Simulation summary

formula & space group & method & result \\
\hline
Pb3GeTe4 & R3m & r²SCAN+rVV10 & volume of the unit cell (hexagonal axes) 801.4 Å³; number of formula units Z 3 \\
Ga$_4$Rh$_5$Zr & P4/mmm & r²SCAN & unit cell volume 143.0 Å³; number of formula units Z 1 \\
ZrHfSe$_4$ & R$\bar{3}$m & PBEsol & unit cell volume (hexagonal axes) 379.0 Å³; number of formula units Z 3; volume per atom 21.05 Å³ \\
PtCoBaO$_4$ & Cm & r²SCAN+U & cell volume 785.7 Å³; number of atoms in the cell 56; volume per atom 14.03 Å³ \\
PdLi$_2$Cl$_6$ & C2/m & vdW-DF-cx & unit-cell volume (18 atoms) 383.4 Å³ \\
AlCu & Pm$\bar{3}$m & PBEsol & volume of the unit cell (2 atoms) 25.87 Å³ \\
dilithium nickel tetrafluoride & P2 & r²SCAN & cell volume V 345.4 Å³; number of formula units Z 5; volume per atom 9.870 Å³ \\
Cd$_4$As$_7$P & P1 & HSE06 & unit cell volume 324.4 Å³; number of atoms in the cell 12; volume per atom 27.03 Å³ \\
MgCdSn2O6 & R3 & PBE & unit cell volume (hexagonal axes) 377.5 Å³; number of formula units Z 3 \\
In$_3$Sc$_2$YN$_6$ & I4mm & PBEsol & unit cell volume 596.7 Å³; number of atoms in the cell 48 \\
Ta4C3N & Fmm2 & PET-MAD-S 1.6 (machine-learned potential) & unit cell volume (32 atoms) 361.7 Å³ \\
FeTiSi & Pnma & r²SCAN & unit cell volume (Z = 4) 160.8 Å³ \\
CuAu-ordered GaAlAs$_2$ & - & GFN1-xTB (tight binding) & conventional cell volume (4 atoms) 91.24 Å³; volume per atom 22.81 Å³ \\
SrSi4O9 & P321 & HSE06 & cell volume V (42 atoms) 473.3 Å³ \\
cubic GeTiO$_3$ & - & SCAN & cell volume V (Z = 1) 57.30 Å³; volume per atom 11.46 Å³ \\
Ga$_2$Cu$_2$Se$_2$TeS & C2 & LDA & unit-cell volume 340.6 Å³; number of formula units Z 2 \\
Ag$_6$CuCo$_5$ & Cmmm & PBEsol & unit cell volume (24 atoms) 332.0 Å³ \\
Li$_8$SF$_6$ & R$\bar{3}$ & PBEsol & unit cell volume (hexagonal axes) 474.5 Å³; number of formula units Z 3; volume per atom 10.55 Å³ \\
RhIr$_5$Ti$_2$ & I4/mmm & PBEsol & cell volume (16 atoms) 224.4 Å³ \\
Al$_5$PtAgRh & P3m1 & MACE-MPA-0 (machine-learned potential) & unit cell volume 129.3 Å³; number of formula units Z 1; volume per atom 16.17 Å³ \\
GaYF$_6$ & Fm$\bar{3}$m & SevenNet-l3i5 (machine-learned potential) & volume of the unit cell 555.0 Å³; number of formula units Z 4 \\
CuAgGe$_2$ & P$\bar{3}$m1 & PBE & unit-cell volume 73.02 Å³; number of atoms in the cell 4 \\
AlIn$_3$Sb$_4$ & Amm2 & r²SCAN & cell volume 538.6 Å³; number of formula units Z 2 \\
AuTeO$_3$Cl & P$\bar{1}$ & r²SCAN+rVV10 & unit cell volume 434.9 Å³; number of formula units Z 4 \\
Pb3Cd3SeS2Te3 & Cm & PBE & cell volume V (24 atoms) 677.2 Å³ \\
Cd5MgSTe5 & P3m1 & PBEsol & conventional cell volume (12 atoms) 388.4 Å³ \\
SnCu$_2$MgSe$_4$ & P$\bar{4}$2m & r²SCAN & cell volume V 191.8 Å³; number of atoms in the cell 8; volume per atom 23.97 Å³ \\
Al$_6$W$_4$Ta & Amm2 & PBEsol & volume of the unit cell (22 atoms) 335.3 Å³ \\
Pt2Ga2Ge & P63/mmc & r²SCAN & cell volume (10 atoms) 172.0 Å³; volume per atom 17.20 Å³ \\
ZrGaSe & P4/nmm & r²SCAN & unit cell volume (6 atoms) 116.4 Å³ \\
RbTl2Rh3F12 & R-3m & r²SCAN & unit cell volume (hexagonal axes) 877.0 Å³; number of formula units Z 3 \\
Bi$_2$Mg$_2$Li & C2/m & r²SCAN+rVV10 & unit cell volume (10 atoms) 269.7 Å³ \\